DFT results

Q: What does r2SCAN+rVV10 give for Zr₄AlC₃ (P6₃/mmc, no. 194)?
A: The atomic volume is 15.2 Å³/atom.

Task: estimate the PET-OMAD-S (machine-learned potential) result for HfPdGa (P-6m2, no. 187).
Answer: wavenumber of the lowest-lying optical phonon at the Brillouin zone centre (negative if imaginary) 90.09 cm-1